According to DD-RSH-CAM, a S substitutional on P (SP) in ZnSnP₁₄ (Pnma) (8d: 0.14, 0.05, 0.12) has a (0/+) charge transition level above the VBM of 1.49 eV, a (0/+) charge transition level below the CBM of 0.40 eV, a (-/0) charge transition level above the VBM of 1.51 eV and a (-/0) charge transition level below the CBM of 0.37 eV. According to r2SCAN+rVV10, C6H6N4Ni (Pbcn) has an intralayer electron effective mass of 0.87 m0, an electron effective mass for density of states calculations of 2.6 m0, an effective conduction band density of states (300 K) of 1e+20 per cm³, an energy distance from the lowest conduction band to the next of 0.00 eV, a m_h* (DOS) of 32 m0 and a VB effective density of states at 300 K of 4.6e+21 per cm³. At the r2SCAN level, Lu2O3 (Ia-3) (at 600 K) shows a heat-carrier mean free path (median) of 69 nm, a median speed of heat-carrying phonons of 2.5 km/s and a median heat-carrier lifetime of 24 ps. At the r2SCAN level, the LiSr₃SbO₆ (011̄2) surface (R3̄c) (terminated by a half-occupied layer of LiSr over O) shows a perpendicular relaxation of the outermost lithium atoms away from the slab's central plane of -0.23 Å and a perpendicular relaxation of the outermost strontium atoms away from the slab's central plane of -0.23 Å.